{"formula": "monoclinic Bi4MgO9", "sg": "P2/c, No. 13", "xc": "DFT-r2SCAN", "average Bader charge of Bi [e]": 2.27, "average Bader charge of Mg [e]": 1.77, "average Bader charge of O [e]": -1.21}
{"formula": "monoclinic NaAuSnTe2", "sg": "P2/c, No. 13", "xc": "r2SCAN+rVV10", "average Bader charge of Na [e]": 0.85, "average Bader charge of Au [e]": -0.46, "average Bader charge of Sn [e]": 0.80, "average Bader charge of Te [e]": -0.59}
{"formula": "tetragonal Sc2AuSi2", "sg": "P4/mbm, No. 127", "xc": "DFT-r2SCAN", "average Bader charge of Sc [e]": 1.52, "average Bader charge of Au [e]": -1.39, "average Bader charge of Si [e]": -0.83}
{"formula": "ScNi2Si2", "sg": "P4/nmm", "xc": "DFT-r2SCAN", "average Bader charge of Sc [e]": 1.64, "average Bader charge of Ni [e]": -0.95, "average Bader charge of Si [e]": 0.13}
{"formula": "Bi2InO5", "sg": "Pnma", "xc": "DFT-r2SCAN", "average Bader charge of Bi [e]": 2.08, "average Bader charge of In [e]": 1.94, "average Bader charge of O [e]": -1.22}
{"formula": "monoclinic LaNi3AuGa", "sg": "P2/m, No. 10", "xc": "DFT-r2SCAN", "average Bader charge of La [e]": 1.54, "average Bader charge of Ni [e]": -0.27, "average Bader charge of Au [e]": -0.91, "average Bader charge of Ga [e]": 0.17}
{"formula": "orthorhombic AuGeS", "sg": "Pca21, No. 29", "xc": "DFT-r2SCAN", "average Bader charge of Au [e]": -0.16, "average Bader charge of Ge [e]": 0.79, "average Bader charge of S [e]": -0.63}
{"formula": "triclinic Cs2(C6HO4Cl2)2(C6H2O4Cl2)·6H2O", "sg": "P-1, No. 2", "xc": "r2SCAN+rVV10", "average Bader charge of Cs [e]": 0.91, "average Bader charge of H [e]": 0.65, "average Bader charge of C [e]": 0.62, "average Bader charge of O [e]": -1.22, "average Bader charge of Cl [e]": -0.21}
{"formula": "W2Ni5Pt5", "sg": "C2/m", "xc": "DFT-r2SCAN", "average Bader charge of W [e]": 1.24, "average Bader charge of Ni [e]": 0.13, "average Bader charge of Pt [e]": -0.62}
{"formula": "hexagonal Ti2PtP2", "sg": "P63/mmc, No. 194", "xc": "DFT-r2SCAN", "average Bader charge of Ti [e]": 1.52, "average Bader charge of Pt [e]": -1.07, "average Bader charge of P [e]": -0.98}
{"formula": "tetragonal TaNi9Sn2", "sg": "P4/mmm, No. 123", "xc": "DFT-r2SCAN", "average Bader charge of Ta [e]": 1.36, "average Bader charge of Ni [e]": -0.27, "average Bader charge of Sn [e]": 0.54}
{"formula": "monoclinic Ni7Ga3", "sg": "C2/m, No. 12", "xc": "DFT-r2SCAN", "average Bader charge of Ni [e]": -0.17, "average Bader charge of Ga [e]": 0.40}
{"formula": "orthorhombic Ti6Co2Ni", "sg": "Fmmm, No. 69", "xc": "DFT-r2SCAN", "average Bader charge of Co [e]": -1.41, "average Bader charge of Ni [e]": -1.46}
{"formula": "tetragonal Cu3Te2", "sg": "P4mm, No. 99", "xc": "DFT-r2SCAN", "average Bader charge of Cu [e]": 0.21, "average Bader charge of Te [e]": -0.31}
{"formula": "KCePo2", "sg": "R-3m", "xc": "r2SCAN+rVV10", "average Bader charge of K [e]": 0.78, "average Bader charge of Ce [e]": 1.65, "average Bader charge of Po [e]": -1.22}
{"formula": "Ra2PdO4", "sg": "I4/mmm", "xc": "DFT-r2SCAN", "average Bader charge of Ra [e]": 1.60, "average Bader charge of Pd [e]": 1.38, "average Bader charge of O [e]": -1.14}
{"formula": "monoclinic Fr2La6N2Te7", "sg": "C2/m, No. 12", "xc": "r2SCAN+rVV10", "average Bader charge of Fr [e]": 0.79, "average Bader charge of La [e]": 1.77, "average Bader charge of N [e]": -1.68, "average Bader charge of Te [e]": -1.27}
{"formula": "hexagonal Ti4InGeC2", "sg": "P-6m2, No. 187", "xc": "DFT-r2SCAN", "average Bader charge of Ti [e]": 1.51, "average Bader charge of In [e]": -0.83, "average Bader charge of Ge [e]": -1.02, "average Bader charge of C [e]": -2.09}
{"formula": "Tl5SbSe6", "sg": "C2/m", "xc": "r2SCAN+rVV10", "average Bader charge of Tl [e]": 0.64, "average Bader charge of Sb [e]": 1.03, "average Bader charge of Se [e]": -0.70}
{"formula": "monoclinic NaTl2YBr6", "sg": "P21/c, No. 14", "xc": "r2SCAN+rVV10", "average Bader charge of Na [e]": 0.88, "average Bader charge of Tl [e]": 0.71, "average Bader charge of Y [e]": 2.09, "average Bader charge of Br [e]": -0.73}
{"formula": "rhombohedral Sc8N5", "sg": "R-3m, No. 166", "xc": "DFT-r2SCAN", "average Bader charge of Sc [e]": 1.50, "average Bader charge of N [e]": -2.00}
{"formula": "cubic HfIrPdAl", "sg": "F-43m, No. 216", "xc": "DFT-r2SCAN", "average Bader charge of Hf [e]": 1.81, "average Bader charge of Ir [e]": -2.41, "average Bader charge of Pd [e]": -1.11, "average Bader charge of Al [e]": 1.71}
{"formula": "orthorhombic Ca4AuGe3", "sg": "Pmm2, No. 25", "xc": "DFT-r2SCAN", "average Bader charge of Ca [e]": 1.37, "average Bader charge of Au [e]": -1.62, "average Bader charge of Ge [e]": -1.29}
{"formula": "BaSnTe2F", "sg": "P4/nmm", "xc": "r2SCAN+rVV10", "average Bader charge of Ba [e]": 1.55, "average Bader charge of Sn [e]": 0.76, "average Bader charge of Te [e]": -0.73, "average Bader charge of F [e]": -0.86}
{"formula": "tetragonal Mg5Pt4Ga", "sg": "P4/mmm, No. 123", "xc": "DFT-r2SCAN", "average Bader charge of Mg [e]": 1.62, "average Bader charge of Pt [e]": -1.75, "average Bader charge of Ga [e]": -1.10}
{"formula": "orthorhombic La3NiCu2", "sg": "Pnma, No. 62", "xc": "DFT-r2SCAN", "average Bader charge of La [e]": 1.10, "average Bader charge of Ni [e]": -1.00, "average Bader charge of Cu [e]": -1.15}
{"formula": "Sc2GaC", "sg": "P63/mmc", "xc": "DFT-r2SCAN", "average Bader charge of Sc [e]": 1.65, "average Bader charge of Ga [e]": -1.08, "average Bader charge of C [e]": -2.21}
{"formula": "orthorhombic BaMg2Ti2O7", "sg": "Imm2, No. 44", "xc": "DFT-r2SCAN", "average Bader charge of Ba [e]": 1.59, "average Bader charge of Mg [e]": 1.75, "average Bader charge of Ti [e]": 2.30, "average Bader charge of O [e]": -1.38}
{"formula": "orthorhombic Ti4BiN", "sg": "Cmcm, No. 63", "xc": "DFT-r2SCAN", "average Bader charge of Ti [e]": 0.86, "average Bader charge of Bi [e]": -1.46, "average Bader charge of N [e]": -1.99}
{"formula": "Ca2YPt9", "sg": "R-3m", "xc": "DFT-r2SCAN", "average Bader charge of Ca [e]": 1.42, "average Bader charge of Y [e]": 1.95, "average Bader charge of Pt [e]": -0.53}
{"formula": "monoclinic Rb2SrPbBr6", "sg": "P21/c, No. 14", "xc": "r2SCAN+rVV10", "average Bader charge of Rb [e]": 0.85, "average Bader charge of Sr [e]": 1.58, "average Bader charge of Pb [e]": 1.22, "average Bader charge of Br [e]": -0.75}
{"formula": "orthorhombic LaCuS2", "sg": "Pnma, No. 62", "xc": "DFT-r2SCAN", "average Bader charge of La [e]": 1.90, "average Bader charge of Cu [e]": 0.50, "average Bader charge of S [e]": -1.20}